{"formula": "CdDy2Te4", "sg": "Fd-3m", "case": "(111) surface", "xc": "r²SCAN+rVV10", "surface energy γ [J m⁻²]": 0.60}
{"formula": "Ti4C2AsTe", "sg": "P-6m2", "xc": "r2SCAN meta-GGA", "interband imaginary permittivity ε″ at 0.5 eV": 57, "interband imaginary permittivity ε″ at 0.75 eV": 37, "interband imaginary permittivity ε″ at 1 eV": 34, "interband imaginary permittivity ε″ at 1.25 eV": 27, "interband imaginary permittivity ε″ at 1.5 eV": 18, "interband imaginary permittivity ε″ at 2 eV": 16}
{"formula": "Mo5W", "sg": "Cmmm", "xc": "r2SCAN meta-GGA", "elastic constant C11 [GPa]": 506, "elastic constant C12 [GPa]": 170, "elastic constant C13 [GPa]": 168, "elastic constant C22 [GPa]": 450, "elastic constant C23 [GPa]": 223, "elastic constant C33 [GPa]": 451}
{"formula": "HfGe on Ge(111)", "xc": "r2SCAN meta-GGA", "interfacial energy [J m⁻²]": 0.62}
{"formula": "F6InMnMo", "sg": "P-31c", "xc": "r²SCAN+U", "nearest-neighbour Mo–F distance [Å]": 2.07, "nearest-neighbour Mn–F distance [Å]": 2.13, "nearest-neighbour In–F distance [Å]": 2.74}
{"formula": "non-crystalline Si28.6Mg7.1O64.3", "xc": "r²SCAN+rVV10", "remark": "a learned potential made the glass", "ρ [g/cm^3]": 2.40}
{"formula": "Al2BaTe4", "sg": "Cccm", "case": "p-type carriers", "xc": "r²SCAN + spin-orbit coupling", "absolute Seebeck coefficient S(T = 300 K) at doping level N = 1e+18 cm⁻³ [μV/K]": 541, "absolute Seebeck coefficient S(T = 300 K) at doping level N = 1e+19 cm⁻³ [μV/K]": 345, "absolute Seebeck coefficient S(T = 300 K) at doping level N = 1e+20 cm⁻³ [μV/K]": 165, "absolute Seebeck coefficient S(T = 300 K) at doping level N = 1e+21 cm⁻³ [μV/K]": 47}
{"formula": "SiC(110) [F-43m]/tetragonal CdZnTe2(112) [zincblende (110)] heterojunction", "xc": "r²SCAN+rVV10 with HSE06 band edges", "valence band lineup (SiC measured from CdZnTe2) [eV]": -1.10, "conduction band lineup (SiC measured from CdZnTe2) [eV]": -0.41}
{"formula": "AsGaIn2Sb2", "sg": "P3m1", "case": "(0001) in-plane biaxial strain of -0.75%", "xc": "SG4", "minimum optical phonon frequency ω_min at the Γ point (imaginary modes negative) [cm⁻¹]": 20.75}
{"formula": "CuLiO8Pu2", "sg": "Cmmm", "xc": "r2SCAN meta-GGA", "net magnetization [μ_B/atom]": 0.00}
{"formula": "MnNi4", "sg": "I4/m", "case": "(110) surface, ending in half a plane of Mn over Ni", "xc": "r2SCAN meta-GGA", "outward displacement of the outermost Mn atoms relative to the slab centre [Å]": -0.02}
{"formula": "La2PtZn", "sg": "P2_1/m", "xc": "r2SCAN meta-GGA", "nearest-neighbour Pt–Zn distance [Å]": 2.85, "nearest-neighbour La–Pt distance [Å]": 3.07}
{"formula": "Ge2Y3", "sg": "P4/mbm", "case": "(100) surface, slab thickness = 7.5 Å", "xc": "r²SCAN+D3(BJ)", "E_vac − E_F [eV]": 3.05}
{"formula": "MgZn2S3", "sg": "Cmc21", "case": "electrons", "xc": "HSE06 + spin-orbit coupling", "peak thermoelectric power factor per relaxation time at 300 K [×10¹⁰ W/(m K² s)]": 1.9, "peak thermoelectric power factor per relaxation time at 600 K [×10¹⁰ W/(m K² s)]": 5.4, "peak thermoelectric power factor per relaxation time at 900 K [×10¹⁰ W/(m K² s)]": 9.6}
{"formula": "Ba3I2S4", "sg": "C2/c", "case": "fluorine-for-iodine substitution, chemical potential limit: equilibrium with host decomposition phases", "xc": "r²SCAN+rVV10 with HSE06 band edges", "remark": "further charges may be stable", "formation energy (charge 0, Fermi level at VBM) [eV]": 1.31}
{"formula": "Pd9PtSb2", "sg": "P4/mmm", "xc": "r2SCAN meta-GGA", "unscreened Drude plasma energy [eV]": 2.96, "minimum unscreened ħω_p over polarizations [eV]": 2.87, "localized surface plasmon resonance quality factor −ε_1/ε_2 at 633 nm": 0.29, "absorptance averaged over the solar spectrum in the opaque limit [%]": 33, "daylight transmittance of a 10 nm film [%]": 18, "energy width ΔE of the hyperbolic window [eV]": 0.00}
{"formula": "AlNi", "sg": "Amm2", "case": "using the AgAl cell parameters", "xc": "DFT-LDA", "electronic DOS in a window of about ±0.2 eV centered on the Fermi energy [states/eV per atom]": 0.575}
{"formula": "Ga3Ge2La3", "sg": "Cmcm", "xc": "r2SCAN meta-GGA", "wavelength of the reflectance dip [nm]": 540, "reflectivity at the dip wavelength [%]": 45}
{"formula": "dioptase (CuSiO3·H2O)", "xc": "r2SCAN meta-GGA", "pressure coefficient of the band gap dE_g/dP [meV/GPa]": 5.4, "theoretical slope of E_g versus the natural logarithm of volume [eV]": -0.54, "theoretical direct-gap volume deformation potential a_V [eV]": -0.46, "volume dependence of the magnetic moment, ∂ln m/∂ln V": -0.02, "modulus of hydrostatic compression [GPa]": 99.6}
{"formula": "EuAl2Ge2", "sg": "P-3m1", "case": "(11-20) surface, 6.3 Å film", "xc": "HSE12", "net magnetization [μ_B/atom]": 1.40}
{"formula": "AsCuMg", "sg": "P6_3mc", "xc": "r²SCAN+rVV10", "ΔE_f [eV/atom]": -0.40}
{"formula": "CoRh6Ru", "sg": "P4/mmm", "xc": "r²SCAN + spin-orbit coupling", "MAE density [MJ/m³]": -0.088, "E_MCA [meV per magnetic atom]": -0.059}
{"formula": "dolomite-type B2BaO6Ti", "xc": "the RPA on formation and cohesion (on r²SCAN's orbitals)", "remark": "from hcp Ti", "RPA-calculated E_form [eV/atom]": -3.02}
{"formula": "CoGa2Zr", "sg": "Cmcm", "xc": "r2SCAN meta-GGA", "atomic volume [Å³/atom]": 15.2}
{"formula": "Be3Cd4O12SSi3", "sg": "P-43n", "case": "at T = 600 K", "xc": "r2SCAN meta-GGA", "frequency ω at which the normalized cumulative κ_L of 100 nm grains reaches 50% [cm⁻¹]": 51, "frequency ω at which the normalized cumulative κ_L of 100 nm grains reaches 90% [cm⁻¹]": 327}
{"formula": "cubic perovskite SrFeO3", "sg": "Pm-3m", "xc": "SevenNet-l3i5 (machine-learned potential)", "atomic volume [Å³/atom]": 12.0}
{"formula": "C16H13N3S2", "sg": "P2_1", "xc": "r²SCAN + spin-orbit coupling", "E_g (r2SCAN+SOC) [eV]": 3.25}
{"formula": "B4CuO10Tm2", "sg": "P2_1/c", "xc": "HSE06 hybrid DFT", "high-frequency dielectric constant": 3.45, "refractive index": 1.86, "refractive index anisotropy (Δn)": 0.053, "reflectivity below the band gap": 0.090, "electronic polarisability [Å³ per formula unit]": 16.1}
{"formula": "Al2O3", "case": "P migration by the interstitial mechanism, corundum, charge +5", "xc": "RPA+ on r²SCAN's orbitals", "remark": "r2SCAN's barrier changed by +0.91 eV from the smaller supercell to the larger, so it may not be converged in the cell's size; this method missed its lab check", "ΔE_m for three-dimensional migration [eV]": 3.84}
{"formula": "CoC4O4·6H2O", "sg": "P2_1/c", "xc": "r²SCAN+U+rVV10", "average electron effective mass [mₑ]": 3.80}
{"formula": "C3H6LiO7P", "sg": "P-1", "xc": "r²SCAN+rVV10", "max. phonon frequency [cm⁻¹]": 3647, "ω_LO,max at Γ [cm⁻¹]": 3647, "first moment of the normalized phonon density of states [cm⁻¹]": 948, "Θ_D from the first moment of the phonon DOS [K]": 1818, "maximum phonon gap [cm⁻¹]": 1081, "zero-point energy [meV per atom]": 176.3}
{"formula": "BaAgSeF", "sg": "P4/nmm", "case": "interstitial H, in the growth that favours it most", "xc": "r²SCAN with HSE06 band edges", "formation energy (charge +1, Fermi level at VBM) [eV]": 0.84, "formation energy (charge 0, Fermi level at VBM) [eV]": 2.37, "formation energy (charge -1, Fermi level at VBM) [eV]": 3.68}